First-principles data

r2SCAN with spin–orbit coupling predicts that mobile holes (h⁺) in InCuSeS (I2_12_12_1) (remark: The undoped crystal's own electrons and holes change the coefficient by 10 μV/K or more up to 10¹⁸ per cm³ at 300 K, up to 10¹⁹ at 600 K and up to 10²⁰ at 900 K, and the second set's often at heavier doping and lower temperature too. Those values, of which some even have their sign reversed, hang on the gap, and on giving electrons and holes the same relaxation time. r2SCAN usually makes a gap too narrow. HSE06 gives these bands a gap of 0.97 eV) has a highest power factor over relaxation time (300 K) of 16 ×10¹⁰ W/(m K² s), a highest power factor over relaxation time (600 K) of 42 ×10¹⁰ W/(m K² s) and a highest power factor over relaxation time (900 K) of 61 ×10¹⁰ W/(m K² s). HSE06 with spin–orbit coupling predicts that holes in ZrAs2O7 (C2/c) has a highest power factor over relaxation time (300 K) of 7.1 ×10¹⁰ W/(m K² s), a highest power factor over relaxation time (600 K) of 11 ×10¹⁰ W/(m K² s) and a highest power factor over relaxation time (900 K) of 13 ×10¹⁰ W/(m K² s). HSE06 predicts that mobile holes (h⁺) in rhombohedral erbium oxyfluoride has a highest power factor over relaxation time (300 K) of 18 ×10¹⁰ W/(m K² s), a highest power factor over relaxation time (600 K) of 32 ×10¹⁰ W/(m K² s) and a highest power factor over relaxation time (900 K) of 38 ×10¹⁰ W/(m K² s). r2SCAN with spin–orbit coupling gives electrons in ZnInGeAs3 (Cm) (remark: The undoped crystal's own electrons and holes change the coefficient by 10 μV/K or more up to 10¹⁸ per cm³ at 300 K, up to 10¹⁹ at 600 K and up to 10²⁰ at 900 K, and the second set's often at heavier doping and lower temperature too. Those values hang on the gap, and on giving electrons and holes the same relaxation time. r2SCAN usually makes a gap too narrow. HSE06 gives these bands a gap of 0.25 eV) a highest power factor over relaxation time (with a coefficient of at least 100 microvolt per K, 300 K) of 4.3 ×10¹⁰ W/(m K² s) and a highest power factor over relaxation time (with a coefficient of at least 100 microvolt per K, 600 K) of 19 ×10¹⁰ W/(m K² s). HSE06 with spin–orbit coupling gives electrons in ZrRu3C (Pm-3m) a highest power factor over relaxation time (300 K) of 0.0088 ×10¹⁰ W/(m K² s), a highest power factor over relaxation time (600 K) of 0.018 ×10¹⁰ W/(m K² s) and a highest power factor over relaxation time (900 K) of 0.013 ×10¹⁰ W/(m K² s). HSE06 with spin–orbit coupling predicts that electrons in Ag3Bi3SnSe8 (R-3m) has a highest power factor over relaxation time (300 K) of 11 ×10¹⁰ W/(m K² s), a highest power factor over relaxation time (600 K) of 26 ×10¹⁰ W/(m K² s) and a highest power factor over relaxation time (900 K) of 37 ×10¹⁰ W/(m K² s). r2SCAN with spin–orbit coupling gives mobile holes (h⁺) in 4H-tin diselenide (remark: The undoped crystal's own electrons and holes change the coefficient by 10 μV/K or more up to 10¹⁸ per cm³ at 600 K and up to 10¹⁹ at 900 K, and the second set's often at heavier doping and lower temperature too. Those values, of which some even have their sign reversed, hang on the gap, and on giving electrons and holes the same relaxation time. r2SCAN usually makes a gap too narrow. HSE06 gives these bands a gap of 1.03 eV) a highest power factor over relaxation time (300 K) of 14 ×10¹⁰ W/(m K² s) and a highest power factor over relaxation time (900 K) of 58 ×10¹⁰ W/(m K² s). r2SCAN with spin–orbit coupling predicts that CB electrons in Ba3Sb2O6 (P-1) has a highest power factor over relaxation time (300 K) of 6.9 ×10¹⁰ W/(m K² s), a highest power factor over relaxation time (600 K) of 7.6 ×10¹⁰ W/(m K² s) and a highest power factor over relaxation time (900 K) of 9.3 ×10¹⁰ W/(m K² s). r2SCAN with spin–orbit coupling predicts that mobile holes (h⁺) in Zr2ON2 (P1) has a highest power factor over relaxation time (300 K) of 7.8 ×10¹⁰ W/(m K² s), a highest power factor over relaxation time (600 K) of 13 ×10¹⁰ W/(m K² s) and a highest power factor over relaxation time (900 K) of 15 ×10¹⁰ W/(m K² s). r2SCAN with spin–orbit coupling gives mobile holes (h⁺) in KMgPO4·H2O (Pmn2_1) (remark: The holes are so heavy that they may hop rather than move in bands, which the calculation assumes) a highest power factor over relaxation time (300 K) of 9.5 ×10¹⁰ W/(m K² s), a highest power factor over relaxation time (600 K) of 11 ×10¹⁰ W/(m K² s) and a highest power factor over relaxation time (900 K) of 12 ×10¹⁰ W/(m K² s). HSE06 with spin–orbit coupling predicts that mobile holes (h⁺) in CaB5O7F3 (Cmc2_1) has a highest power factor over relaxation time (300 K) of 10 ×10¹⁰ W/(m K² s), a highest power factor over relaxation time (600 K) of 19 ×10¹⁰ W/(m K² s) and a highest power factor over relaxation time (900 K) of 19 ×10¹⁰ W/(m K² s). r2SCAN with spin–orbit coupling gives mobile holes (h⁺) in HoB4 (holmium tetraboride) (P4/mbm) (remark: The undoped crystal's own electrons and holes change the coefficient by 10 μV/K or more up to 10²¹ per cm³ at 300 K, up to 10²¹ at 600 K and up to 10²¹ at 900 K, and the second set's often at heavier doping and lower temperature too. Those values hang on the overlap, and on giving electrons and holes the same relaxation time. r2SCAN can close a real gap) a highest power factor over relaxation time (300 K) of 0.11 ×10¹⁰ W/(m K² s), a highest power factor over relaxation time (600 K) of 0.93 ×10¹⁰ W/(m K² s) and a highest power factor over relaxation time (900 K) of 2.6 ×10¹⁰ W/(m K² s).